When C3H6Se (space group P21/c) is calculated with HSE06+BSE, the exciton binding energy (lowest direct state) is 1.534 eV, the energy of the lowest optically active exciton is 3.151 eV and the RI at 589 nm (incl. excitons) is 1.940.
We ran r²SCAN on Na2Cr2PaS6 (space group C2/m) and found that its density of states at the Fermi level is 0.39 per eV per atom.
When Nb4Se3S3 (space group P-1) (2 + 2 superlattice) is calculated with TASK (remark: doubtful: the cells may differ in a second way, such as a distortion that only some of them made, so their differences needn't come from the stated change), the D(E) averaged from about 0.4 eV below to about 0.4 eV above E_F is 0.400 states/eV per atom.
When Ta3SiC2 (space group P63/mmc, hexagonal) is calculated with r²SCAN, the CIE L* is 80, the a* is 2, the b* coordinate in CIELAB colour space is -1 and the CIELAB chroma is 2.